| crystal | symmetry | functional | C_abs/V of a small sphere in water (400–700 nm) [μm²/μm³] | C_abs/V of a small sphere in water (700–1350 nm) [μm²/μm³] |
|---|---|---|---|---|
| B6 Nb2 V3 | Cmmm, #65 | r2SCAN | 13 | 5.2 |
| MgAu2Al3 | Pmc21 | r2SCAN | 12 | 4.0 |
| Se3 Sn2 Tl2 | C2/m, #12 | r2SCAN+rVV10 | 7.7 | 1.1 |
| SrPdAuGa2 | P4/nmm | r2SCAN | 30 | 3.9 |
| Ca1 Pt1 Sc1 | P4/nmm, #129 | r2SCAN | 30 | 6.8 |
| Al2 Pt2 Sc1 | P2₁/m, #11 | r2SCAN | 17 | 4.9 |
| Mg2ZrIn5 | I4/mmm | r2SCAN | 11 | 3.3 |
| Pd6 Sb2 Se1 | P6̄2m, #189 | r2SCAN | 21 | 6.1 |
| Rh1 Sr1 Zn2 | R3̄m, #166 | r2SCAN | 20 | 4.6 |
| Bi2 La4 Te1 | I4̄2d, #122 | r2SCAN+rVV10 | 14 | 12 |
| La7 Zn1 | Fm3̄m, #225 | r2SCAN | 12 | 2.5 |
| delta-MoN | P63mc | r2SCAN | 13 | 3.9 |
| Mg2 Mn1 N4 Nb1 | P2/m, #10 | r2SCAN | 8.6 | 5.1 |
| YMgPd4Ga2 | P4/mmm | r2SCAN | 25 | 7.5 |
| ErPdSi | Pmmn | r2SCAN | 15 | 6.8 |
| Rh3 Ru3 Ta2 | Pmmm, #47 | r2SCAN | 7.5 | 4.3 |
| Ti3NbIn2C2 | P3m1 | r2SCAN | 13 | 4.9 |
| Ge1 Pd1 Rh1 | Pnma, #62 | r2SCAN | 16 | 5.5 |
| Ga1 Ni1 Sr1 Zn1 | R3m, #160 | r2SCAN | 32 | 6.5 |
| Ca2Ir2Ga | C2/c | r2SCAN | 14 | 6.3 |
| Pd4SnGe3 | Pm | r2SCAN | 14 | 5.3 |
| Pt5 Rh4 Zn1 | P4/mmm, #123 | r2SCAN | 9.8 | 2.0 |
| Rh2MnPb | Fm-3m | r2SCAN | 15 | 6.9 |
| Ag2 Ba1 Sb1 Te4 | I222, #23 | r2SCAN+rVV10 | 12 | 4.6 |